Simulation summary

At the r2SCAN with HSE06 band edges level, fluorine replacing oxygen in La<sub>2</sub>WO<sub>6</sub> (Pmn2<sub>1</sub>) (2a site, fractional coordinates 0, 0.01, 0.54, growth limit where the defect forms most readily) (remark: further charges may be stable) shows a formation energy with Fermi level in mid gap of -1.25 eV.
According to r²SCAN, half-Heusler YPdSb (F-43m) has a volume of 23.7 Å³ per atom.
At the HSE06+SOC level, Li<sub>8</sub>Pb<sub>3</sub> (R-3m) shows a undoped Seebeck coefficient with scattering by density of states (900 K) of -4 μV/K.
At the r2SCAN+rVV10 level, a-Si<sub>64</sub>C<sub>10</sub>N<sub>18</sub>H<sub>8</sub> (at.%, density 2.535 g/cm³) (remark: a learned potential made the glass) shows a pressure of -0.2 GPa.
At the r2SCAN+rVV10 level, K3LiSe2 (Ibam) shows an energy of formation of -1.29 eV per atom.
According to r²SCAN, Sc<sub>5</sub>Ru<sub>4</sub>Ga (P4/mmm) has a mean Bader basin volume (Sc) of 10.3 Å³, a mean Bader basin volume (Ru) of 23.2 Å³ and a mean Bader basin volume (Ga) of 23.4 Å³.
According to HSE12, Nb<sub>2</sub>Pd (I4/mcm) has a lowest optical phonon at the zone centre (negative if imaginary) of 69.06 cm⁻¹.
According to r²SCAN, YMgRh2Si2 (P-3m1) (remark: metallic, and in good metals electrons carry most of the heat) has a bulk over shear modulus of 1.85, a longitudinal sound speed of 5.85 km/s, a transverse sound speed of 3.28 km/s, a mean sound speed of 3.65 km/s, a Debye temperature of 425 K and a minimum lattice thermal conductivity of 1.1 W/(m K).